Computed values

When Cd2MgZn5Te8 (Cm) is calculated with HSE, the ΔE_f is -0.6 eV atom⁻¹.
When P63/mmc Li3P(0001) on Pbca HfO2(010) is calculated with r2SCAN+rVV10, the W_sep is 1.11 J m⁻², the smallest cross-interface atomic separation is 1.75 Å and the interface dipole barrier is -1.42 eV.